Computed values

Crystal	Symmetry	Case	Method	Result	experiment
Ti₂NbRu	P4/mmm	-	GGA-PBEsol	density 7.79 g/cm³; states at Fermi level 1.03 per eV per atom	-
rock-salt ScN	Fm3̄m	-	r²SCAN	density 4.30 g/cm³; energy above competing phases -280 meV/atom; cohesive energy 6.59 eV/atom	density = 4.2 g/cm³, cohesive energy = 6.7 eV per atom (rock-salt)
ordered Mg₀.₅Zn₀.₅Pd	I4/mmm	-	r²SCAN	density 8.56 g/cm³; energy above competing phases -6 meV/atom; cohesive energy 3.51 eV/atom; states at Fermi level 0.21 per eV per atom	-
Rb3BAs2	C2/c	-	r²SCAN+rVV10	density 3.41 g/cm³; energy above competing phases -44 meV/atom; cohesive energy 2.99 eV/atom	density = 3.334 g/cm³ (monoclinic, single crystal, X-ray density)
Ga₂BO₃(BO₃)	P1	-	r²SCAN	density 3.08 g/cm³; cohesive energy 5.77 eV/atom	-
Cu₂TiAl	I4/mmm	-	r²SCAN	density 6.21 g/cm³; energy above competing phases 79 meV/atom; cohesive energy 4.27 eV/atom; states at Fermi level 0.65 per eV per atom	-
K₂BeCl₄	Fd3̄m	-	r²SCAN+rVV10	density 2.09 g/cm³; cohesive energy 3.56 eV/atom	-
KTl₂AlF₆	Fm3̄m	-	r²SCAN	density 6.03 g/cm³; energy above competing phases -10 meV/atom; cohesive energy 4.36 eV/atom	-
ReGa2Ge	P42nm	no spin	GGA-PBE	density 8.84 g/cm³; cohesive energy 4.29 eV/atom; states at Fermi level 0.01 per eV per atom	-
PdGeI₆	R3̄	-	rev-vdW-DF2	density 5.15 g/cm³; energy above competing phases 64 meV/atom	-
V₂O₅	C2/m	-	r²SCAN+U	density 3.38 g/cm³; energy above competing phases 8 meV/atom	V2O5 (orthorhombic, Pmmn): density = 3.35 g/cm³ (theoretical density)
LiIn₂AsSe₂	I4̄m2	-	r²SCAN+rVV10	density 4.89 g/cm³; energy above competing phases 8 meV/atom; cohesive energy 3.36 eV/atom	-
LiSr2AgAs2	P-6m2	-	r²SCAN+rVV10	density 5.07 g/cm³; energy above competing phases 4 meV/atom; cohesive energy 3.53 eV/atom	-
Mo4Co2N	Fd-3m	-	r²SCAN	density 9.74 g/cm³; energy above competing phases 39 meV/atom; cohesive energy 5.37 eV/atom; states at Fermi level 0.59 per eV per atom	-
CaUO₄	R3̄m	-	r²SCAN	density 7.44 g/cm³; cohesive energy 6.63 eV/atom	density = 7.45 g/cm³
Mg₂Pt₂Ga	Immm	-	GGA-PBE	density 9.50 g/cm³; energy above competing phases -4 meV/atom; cohesive energy 4.12 eV/atom; states at Fermi level 0.31 per eV per atom	-
RbCaBi	P4/nmm	-	r²SCAN	density 4.30 g/cm³; energy above competing phases -94 meV/atom; cohesive energy 2.60 eV/atom	-
Mg₂Cd₂Nb₂O₉	P3̄c1	-	r²SCAN+rVV10	density 5.66 g/cm³; energy above competing phases 52 meV/atom; cohesive energy 5.56 eV/atom	-
GdCoB2	Pnma	-	r²SCAN	density 8.44 g/cm³; cohesive energy 5.71 eV/atom	-
Na₃MoO₄Br	P4/nmm	-	r²SCAN+U	density 3.33 g/cm³; energy above competing phases 23 meV/atom	-
DyFeNiSi₂	I4̄m2	-	GGA-PBEsol	density 7.71 g/cm³; states at Fermi level 0.58 per eV per atom	-
Mn₂TeO₆	Pmn2₁	-	GGA-PBE	density 4.83 g/cm³; energy above competing phases 170 meV/atom; cohesive energy 4.50 eV/atom	Mn2TeO6 (trirutile, P42/mnm): density = 5.69 g/cm³ (powder, 293 K, pycnometry)
ZrZnAl2	P42/mmc	-	r²SCAN	density 5.23 g/cm³; energy above competing phases -18 meV/atom; cohesive energy 4.10 eV/atom; states at Fermi level 0.24 per eV per atom	-
Mg₃W₄Se₈Br₆	P312	-	r²SCAN+rVV10	density 6.27 g/cm³; energy above competing phases 16 meV/atom; cohesive energy 4.38 eV/atom	-
Ca₂ZnH₂	I4/mmm	-	r²SCAN+rVV10	density 2.76 g/cm³; cohesive energy 2.59 eV/atom; states at Fermi level 0.488 per eV per atom	-
B3 BeSe	-	-	r²SCAN	density 4.25 g/cm³; cohesive energy 4.10 eV/atom	density = 4.315 g/cm³ (sphalerite), cohesive energy = 725 kJ/mol (heats of formation)
LiLaBi₂	P4/nmm	-	r²SCAN	density 8.18 g/cm³; energy above competing phases -13 meV/atom; states at Fermi level 0.30 per eV per atom	-
LiLaSnP₂	P2₁/c	-	r²SCAN	density 4.21 g/cm³; energy above competing phases 16 meV/atom; cohesive energy 4.07 eV/atom	-
LaAuSb	P6₃/mmc	-	r²SCAN+rVV10	density 9.51 g/cm³; cohesive energy 4.72 eV/atom; states at Fermi level 0.04 per eV per atom	-
YRh₂Pb	Fm3̄m	-	r²SCAN	density 11.10 g/cm³; energy above competing phases 9 meV/atom; cohesive energy 5.06 eV/atom; states at Fermi level 0.46 per eV per atom	-
InTeBr	P2₁/c	-	r²SCAN+rVV10	density 5.14 g/cm³; energy above competing phases -10 meV/atom; cohesive energy 2.90 eV/atom	-
Bi2VO5	Cmc21	-	r²SCAN+U+rVV10	density 8.24 g/cm³	-